Simulation summary

compound  space group  case  theory  remark  net magnetic moment μ [Bohr magnetons per atom]  measured
tetragonal TaMnNiRh  I4̄m2, #119  -  r2SCAN  -  0.00  -
tetragonal ordered CdGe₀.₅Si₀.₅As₂  I4̄, #82  -  r2SCAN+rVV10  -  0.00  -
cubic Mn₂MoGe  Fm3̄m, #225  -  PBEsol  -  0.00  -
orthorhombic WAlB (tungsten aluminium boride)  Cmcm, #63  -  r2SCAN  -  0.00  -
orthorhombic K₂ScRuO₆  Amm2, #38  on the lattice of K2TiRuO6  PBEsol  -  0.05  -
cubic Li₁₁MgSi₄  P4̄3m, #215  -  r2SCAN  -  0.00  -
monoclinic Sr₅AuP  P2₁/m, #11  -  r2SCAN  -  0.06  -
rhombohedral Co₃Al₂Ge₂  R3̄m, #166  -  r2SCAN  -  0.00  -
orthorhombic Hg₃Se₂S  Imm2, #44  -  PBEsol  -  0.00  -
orthorhombic KCu₂SiS₄  Pbcm, #57  -  r2SCAN  -  0.00  -
orthorhombic Ba₂AgF₆  Cmce, #64  -  r2SCAN  -  0.11  -
tetragonal LaAu₂Cd₉  I4₁/amd, #141  -  r2SCAN  -  0.00  -
monoclinic NaEu₃(SO₄)₄  Pm, #6  -  r2SCAN  -  0.00  -
trigonal ScCrTeO₆  P3̄1c, #163  -  r2SCAN  -  0.00  -
Fe2CoAl  F-43m  (110) surface, 6.0 Å film  HSE06  -  1.80  -
monoclinic BaVO₃  P2₁/m, #11  on the lattice of SrVO3  BEEF-vdW  -  0.20  -
monoclinic CsScHf₃N₅  C2/m, #12  -  r2SCAN+rVV10  -  0.00  -
monoclinic CoPd₃  C2/m, #12  -  PBEsol  -  0.73  CoPd3 (phase not stated): saturation moment per atom 0.85 μB (extrapolated to 0 K and infinite field, magnetic induction)
triclinic PdRuMoO₆  P1, #1  -  r2SCAN  the magnetic order is undecided  0.06  -
orthorhombic BaMnSc₂S₅  Pnnm, #58  -  r2SCAN  -  0.00  -
orthorhombic PuOsB₄ (010)  Cmmm, #65  9.4 Å film  r2SCAN  not the ground state  0.72  -
tetragonal iron hemiboride (101)  I4/mcm, #140  4.8 Å film  PBEsol  -  1.38  -
tetragonal Ag₂CdVTe₄  I4̄2m, #121  -1.5% uniaxial strain along [001], other dimensions held  N12  -  0.12  -
monoclinic CuAsF₅  P2₁/m, #11  -  r2SCAN+rVV10  -  0.00  -